Calculated properties

triclinic C₁₀H₁₁N₃O₂ (P1̄, No. 2)
functional: r2SCAN+rVV10
hole effective mass at 16° from the c axis: 1.2 m_e
hole effective mass at 20° from the normal to the bc plane: 3.3 m_e

monoclinic CrCuHfS₄ (P2, No. 3)
functional: r2SCAN shifted to the HSE06 gap
n(589 nm) at 47° from the a axis: 3.81
b-axis refractive index at 589 nm: 3.95
n(589 nm) at 40° from c: 4.67

hexagonal NiRuW (P6̄m2, No. 187)
functional: r2SCAN meta-GGA
ρ: 14.38 g/cm3
energy relative to competing phases: -5 meV atom⁻¹
cohesive energy: 6.36 eV atom⁻¹
density of states at the Fermi level: 0.52 per eV per atom

CdZnTe₂ (100) [P4̄m2] [zincblende (110)] covered by BaZnOS (110) [Cmcm]
functional: r2SCAN+rVV10
ideal work of separation (W_sep): 0.629 J m⁻²
shortest film–substrate distance: 1.94 Å
interface dipole barrier: -0.496 eV

rhombohedral CsMnN₃O₆ (R3, No. 146)
functional: r2SCAN+U
CBM effective mass: 15.00 m_e

orthorhombic Cd₂HgS₃ (Cmc2₁, No. 36), interstitial H
functional: r2SCAN+rVV10 with HSE06 band edges
trap level Et − Ev (+1/0): 1.60 eV
trap depth Ec − Et (+1/0): 0.01 eV

2H-MoSe2 (P63/mmc), holes
functional: r2SCAN+SOC
remark: The undoped crystal's own electrons and holes change the coefficient by 10 μV/K or more up to 10¹⁸ per cm³ at 900 K, and the second set's often at heavier doping and lower temperature too. Those values hang on the gap, and on giving electrons and holes the same relaxation time. r2SCAN usually makes a gap too narrow. HSE06 gives these bands a gap of 1.46 eV
Seebeck coefficient at 300 K and a carrier concentration of 1e+18 cm⁻³: 483 μV K⁻¹
Seebeck coefficient at 300 K and a carrier concentration of 1e+19 cm⁻³: 288 μV K⁻¹
Seebeck coefficient at 300 K and a carrier concentration of 1e+20 cm⁻³: 122 μV K⁻¹
Seebeck coefficient at 300 K and a carrier concentration of 1e+21 cm⁻³: 46 μV K⁻¹

monoclinic Nb₂O₈W (Cm, No. 8)
functional: GGA-PBEsol
frequency of the lowest Γ-point optical mode (negative values denote imaginary frequencies): -131.3 1/cm
ε∞ (isotropic average): 5.676
zero-frequency electronic refractive index (directional average): 2.382

monoclinic Cl₈O₂Se₂Sn (C2/c, No. 15)
functional: r2SCAN+rVV10 shifted to the HSE06 gap
lowest photon energy with direct absorption coefficient α_dir ≥ 1 μm⁻¹: 4.25 eV
calculated energy difference ΔE (absorption onset minus band gap): 0.22 eV
lowest photon energy with direct absorption coefficient α_dir ≥ 10 μm⁻¹: 4.50 eV
α at 589 nm (direct transitions only): 0.00 per μm
ideal solar cell efficiency η (thickness L = 0.5 μm, direct absorption): 0.0 %

cubic C (Fd3̄m, No. 227), substitutional Ag
functional: HSE06 hybrid DFT
trap level Et − Ev (−1/−2): 4.44 eV
trap depth Ec − Et (−1/−2): 0.86 eV

triclinic FeGe₂La (P1̄, No. 2)
functional: r2SCAN meta-GGA
E_form: -0.55 eV atom⁻¹

BaAl2(P2O7)2 (P-1), O vacancy, site 2i at 0.07 0.68 0.26, in the growth that favours it most
functional: r2SCAN with HSE06 band edges
energy of defect formation with the Fermi level at the gap centre: 1.52 eV

Ba3Ta2Se8 (P2)
functional: r2SCAN+rVV10
Bader volume averaged over Ba sites: 27.3 Å3
Bader volume averaged over Ta sites: 13.3 Å3
Bader volume averaged over Se sites: 32.2 Å3

triclinic C₁₇H₁₀ClN₃O₂ (P1̄, No. 2)
functional: r2SCAN+rVV10
E_form: -0.05 eV atom⁻¹

τ-boride B₆Co₂₁Zr₂, neutral B vacancy, B-rich
functional: r2SCAN meta-GGA
formation energy of the unrelaxed defect: 2.13 eV
net magnetic moment change Δμ: 1 μB

Sn in place of Si at the interface of MoSi2(110) on Si(001), 1.12×10¹⁴ per cm²
functional: r2SCAN meta-GGA
remark: an idealized interface; this method failed its lab check
interfacial segregation energy (Si bulk reference): -0.41 eV
interface segregation energy with respect to a bulk-like site in MoSi₂: -1.83 eV
partitioning energy (bulk MoSi₂ minus bulk Si): 1.43 eV
change in electron barrier height upon doping: -0.04 eV

tetragonal Au₃La₄Sb₈ (P4̄m2, No. 115)
functional: r2SCAN+rVV10
Bader volume averaged over La sites: 22.6 Å3
Bader volume averaged over Au sites: 23.3 Å3
Bader volume averaged over Sb sites: 31.2 Å3

KAuF4 (I4/mcm)
functional: r2SCAN meta-GGA
static dielectric constant ε0: 4.2

cubic IMoS (F4̄3m, No. 216)
functional: r2SCAN meta-GGA
vibrational Helmholtz free energy at 50 K: 40 meV atom⁻¹
vibrational Helmholtz free energy at 100 K: 36 meV atom⁻¹
vibrational Helmholtz free energy at 200 K: 20 meV atom⁻¹
vibrational Helmholtz free energy at 298 K: -7 meV atom⁻¹
vibrational Helmholtz free energy at 600 K: -129 meV atom⁻¹
vibrational Helmholtz free energy at 1000 K: -349 meV atom⁻¹

monoclinic Cd₃PbSe₂Te₂ (Cm, No. 8)
functional: r2SCAN meta-GGA
frequency of the lowest Γ-point optical mode (negative values denote imaginary frequencies): 44.38 1/cm

tetragonal Fe₂MoNi₉ (P4/mmm, No. 123)
functional: r2SCAN meta-GGA
elastic tensor component C11: 315 GPa
elastic tensor component C12: 181 GPa
elastic tensor component C13: 179 GPa
elastic tensor component C33: 308 GPa
elastic tensor component C44: 138 GPa
elastic tensor component C66: 127 GPa

orthorhombic CoCs₂F₆Rb (Immm, No. 71)
functional: r2SCAN+U
E above hull: 0.0 meV atom⁻¹
ρ: 4.50 g/cm3

hexagonal Hf₂Sc₆Zr (P6̄m2, No. 187)
functional: r2SCAN meta-GGA
Zr NQCC (absolute value): 28.9 MHz
highest Zr NQR frequency: 8.67 MHz

tetragonal Ge₃MgSr₂Zn₄ (P4̄m2, No. 115)
functional: r2SCAN meta-GGA
atomic volume: 20.6 Å^3/atom

monoclinic B₂O₆Ra₂Yb (C2/m, No. 12)
functional: r2SCAN meta-GGA
N(EF): 0.10 per eV per atom

NiPdSi2 (Pmc21), dilute Bi solute
functional: r2SCAN meta-GGA
ΔH_sol(Bi): 2.16 eV
heat of solution of bismuth at its solubility limit: 2.16 eV
volume change per Bi solute atom: 14.2 Å3

Ta4CN (C2/m)
functional: r2SCAN meta-GGA
N(EF): 0.38 per eV per atom

Ca5CAs2 (P21/c)
functional: r2SCAN meta-GGA
magnetic moment: 0.00 μB/atom

tetragonal CaRh₂Sc (P4/mmm, No. 123), same cell size and shape as CaYRh₂
functional: LDA (VWN)+SOC
calculated energy gap: 0.00 eV

orthorhombic BrMgNZn (Pna2₁, No. 33)
functional: r2SCAN meta-GGA
shear elastic modulus: 21 GPa
Young's modulus: 55 GPa

SrN₂O₆ (100) [Pa3̄] covered by ZrSe₃ (001) [P2₁/m], lattice match 2
functional: r2SCAN+rVV10
ideal work of separation (W_sep): 0.166 J m⁻²
shortest film–substrate distance: 3.17 Å
interface dipole barrier: -0.0481 eV

TaRh (Pm-3m)
functional: r2SCAN meta-GGA
ρ: 14.70 g/cm3
mean nearest-neighbour (NN) spacing: 2.752 Å
a-axis length: 3.177 Å
average nearest-neighbor distance at the 8-coordinate Ta site: 2.752 Å